CdMoF6 (R-3), -1.6% biaxial strain in the (0001) plane by r2SCAN+rVV10 -> volume per atom 13.7 Å3/atom